Calculated properties

| Crystal | Space group | System | Theory | Remark | Result |
|---|---|---|---|---|---|
| molybdenum fluoride (MoF4) | P1 | - | r2SCAN+U+rVV10 | - | electron mass within layers 7.2 m_e; electron density of states mass 15 m_e; effective density of conduction states at 300 K 1.4e+21 per cm³; distance to the next conduction band of its spin 0.47 eV; hole mass 10 m_e; hole mass within layers 9.4 m_e |
| Co2CrAl intermetallic | Fm-3m | (1 1 1) surface plane, outermost layer half a plane of Co, subsurface Cr and, on the other side, outermost layer half a plane of Co, subsurface Al | r²SCAN | - | mean surface energy 2.93 J/m²; mean tensile surface stress averaged over directions 0.4 N/m |
| zinc platinum fluoride (ZnPtF6) | R-3 | temperature: 300 K | r²SCAN | - | lattice thermal conductivity (a) 6.0 W/(m K); lattice thermal conductivity (b) 6.0 W/(m K); lattice thermal conductivity (c) 8.6 W/(m K) |
| scandium aluminum boride (ScAl2B6) | P6/mmm | - | PET-OMat-S (machine-learned potential) | - | elastic constant C44 70.11 GPa; Poisson's ratio (Hill average) 0.221; longitudinal speed of sound in a polycrystal 10.83 km/s; transverse speed of sound in a polycrystal 6.481 km/s; elastic Debye temperature 1029 K |
| CaFe2O4-type CaGa2O4 | - | - | r²SCAN | - | gap slope with pressure 48.6 meV/GPa; computed gap slope with log volume -9.21 eV; computed least direct gap slope with log volume -9.53 eV; hydrostatic bulk modulus 189 GPa |
| sodium gold oxide (Na4Au2O) | P4/nmm | (1 0 1) surface plane | r²SCAN | - | work function 2.5 eV |
| zirconium titanium nitride (ZrTi2N) | Cmmm | (1 1 0) surface plane, outermost layer half a plane of Zr, subsurface Ti | r²SCAN | - | tensile surface stress averaged over directions 1.6 N/m |
| BaI2(100) (Pnma) covered by ZrO2(110) (Fm-3m) | - | - | r2SCAN+rVV10 with HSE06 band edges | - | valence offset (film less substrate) -0.05 eV; conduction offset (film less substrate) 1.05 eV |
| AsCaNi2P | I4mm | - | r²SCAN | - | shear modulus 62.9 GPa; Young's modulus 157 GPa; Poisson ratio 0.25; density 5.76 g/cm³; hydrostatic bulk modulus 104 GPa; universal anisotropy index 0.41 |
| CaSc2Ru intermetallic | P4/mmm | - | r²SCAN | - | states at the Fermi level 0.54 per eV per atom |
| GeNiSiZr2 | C2/m | - | r²SCAN | - | colour CIELAB (L*) 75; colour CIELAB (a*) 1; colour CIELAB (b*) 5; colour CIELAB (C*) 5 |
| potassium aluminum sulfide (KAlS2) | C2 | - | r²SCAN | - | energy of formation -1.5 eV/atom |
| AuSn4(001) (Ccce) with a LaCu2(0001) (P6/mmm) overlayer | - | - | r2SCAN+rVV10 | - | work of separation 2.15 J/m²; shortest distance across 2.56 Å; contact potential 0.04 eV |
| YCo2NiGa4 intermetallic | R-3m | - | r²SCAN | - | mean spins with what they induce (Co) 1.18 μB |
| Hf2CrIn intermetallic | P4/mmm | - | r²SCAN | - | plasma frequency 3.21 eV; rms Fermi velocity 3.92 ×10⁵ m/s; resistivity times mean free path 20.0 ×10⁻¹⁶ Ω m²; lowest plasma frequency 1.86 eV; highest plasma frequency 3.71 eV; resistivity times mean free path along best axis 15.2 ×10⁻¹⁶ Ω m² |
| strontium nickel carbide (SrNiC2) | Amm2 | p-type carriers | r2SCAN + spin-orbit coupling | The undoped crystal's own electrons and holes change the coefficient by 10 μV/K or more up to 10¹⁹ per cm³ at 300 K, up to 10²⁰ at 600 K and up to 10²¹ at 900 K, and the second set's often at heavier doping and lower temperature too. Those values, of which some even have their sign reversed, hang on the gap, and on giving electrons and holes the same relaxation time. r2SCAN usually makes a gap too narrow. HSE06 gives these bands a gap of 0.51 eV | highest power factor over relaxation time (with a coefficient of at least 100 microvolt per K, 300 K) 7.8 ×10¹⁰ W/(m K² s) |